First-principles data

Crystal  Symmetry  Functional  Minimum Ga–Al interatomic distance [Å]  Minimum Pu–Ga interatomic distance [Å]
Pu₃Ga₄Al₇  C2/m, monoclinic  r²SCAN  2.53  3.09